Calculated properties

MgZn2-type ScRe₂, (10-11) face, Re termination above ScRe and, on the other side, ScRe termination above Sc by r²SCAN → mean specific surface energy 2.84 J/m², directionally averaged mean tensile surface stress f 2.7 N/m
Ho₃Al₂ [P4₂/mnm], (001) face, 2 Ho termination above Al and, on the other side, Al termination above Ho by r²SCAN → mean specific surface energy 1.24 J/m², directionally averaged mean tensile surface stress f 1.0 N/m
VGa [P4/mmm], (100) surface, ending in V over Ga and, on the other side, ending in Ga over V by r²SCAN → mean specific surface energy 1.85 J/m², directionally averaged mean tensile surface stress f 0.5 N/m
Y2Mn2Si2C [C2/m], (20-1) surface, ending in C over Y and, on the other side, ending in Y over Mn by r²SCAN → mean specific surface energy 2.01 J/m², directionally averaged mean tensile surface stress f 0.4 N/m